First-principles data

r²SCAN gives BaCuSn2 (Cmcm) a crystallographic density Dx of 6.64 g/cm^3, an energy above the lowest-energy combination of other phases of 25 meV/atom, a cohesive energy (E_coh) of 3.61 eV/atom and a density of states at the Fermi energy of 0.45 per eV per atom.
r²SCAN predicts that Zr2WC2P (R3m) has a crystallographic density Dx of 8.44 g/cm^3, a cohesive energy (E_coh) of 6.96 eV/atom and a density of states at the Fermi energy of 0.314 per eV per atom.
r2SCAN+U predicts that MnO(OH) (Pc) has a crystallographic density Dx of 4.36 g/cm^3. As measured, MnO(OH) (manganite (γ), P21/c) has a density of 4.3 g/cm³.
r2SCAN+rVV10 gives FeVO3 (P63/mmc) a crystallographic density Dx of 4.97 g/cm^3, an energy above the lowest-energy combination of other phases of 143 meV/atom, a cohesive energy (E_coh) of 5.78 eV/atom and a density of states at the Fermi energy of 0.43 per eV per atom.
r²SCAN predicts that LaNiSiN (P4/nmm) has a crystallographic density Dx of 6.53 g/cm^3, a cohesive energy (E_coh) of 5.71 eV/atom and a density of states at the Fermi energy of 0.46 per eV per atom.
r2SCAN+rVV10 gives KGeBr3 (Imma) a crystallographic density Dx of 3.73 g/cm^3 and a cohesive energy (E_coh) of 3.02 eV/atom.
r2SCAN+D3 predicts that KBi2CuS4 (Cmc21) has a crystallographic density Dx of 5.60 g/cm^3 and an energy above the lowest-energy combination of other phases of 5 meV/atom.
r²SCAN predicts that KTaOCl4 (C2/m) has a crystallographic density Dx of 3.63 g/cm^3, an energy above the lowest-energy combination of other phases of 3 meV/atom and a cohesive energy (E_coh) of 4.53 eV/atom.
r2SCAN+rVV10 gives KCrO2(AsO4) (P-1) a crystallographic density Dx of 3.72 g/cm^3 and a cohesive energy (E_coh) of 4.43 eV/atom.
GGA-PBE predicts that CaTlGa (P63mc) has a crystallographic density Dx of 6.79 g/cm^3, an energy above the lowest-energy combination of other phases of 52 meV/atom, a cohesive energy (E_coh) of 2.54 eV/atom and a density of states at the Fermi energy of 0.22 per eV per atom.
r2SCAN+rVV10 gives RbK2Br3 (I4/mmm) a crystallographic density Dx of 3.03 g/cm^3, an energy above the lowest-energy combination of other phases of 8 meV/atom and a cohesive energy (E_coh) of 3.16 eV/atom.
GGA-PBE gives LaAg2Al3 (P6/mmm) a crystallographic density Dx of 5.97 g/cm^3, an energy above the lowest-energy combination of other phases of -15 meV/atom, a cohesive energy (E_coh) of 3.65 eV/atom and a density of states at the Fermi energy of 0.33 per eV per atom.
r²SCAN gives SnP2S6 (R3) a crystallographic density Dx of 2.87 g/cm^3, an energy above the lowest-energy combination of other phases of -39 meV/atom and a cohesive energy (E_coh) of 3.45 eV/atom.
r²SCAN gives K8Fe3S8 (C2) a crystallographic density Dx of 2.33 g/cm^3, an energy above the lowest-energy combination of other phases of 16 meV/atom and a cohesive energy (E_coh) of 3.51 eV/atom.
r²SCAN predicts that Ba2CuWO6 (I4/mmm) has a crystallographic density Dx of 7.61 g/cm^3, an energy above the lowest-energy combination of other phases of 10 meV/atom and a cohesive energy (E_coh) of 5.80 eV/atom.
r²SCAN predicts that NaGaTi2O2 (P-3m1) has a crystallographic density Dx of 4.91 g/cm^3, a cohesive energy (E_coh) of 5.07 eV/atom and a density of states at the Fermi energy of 0.363 per eV per atom.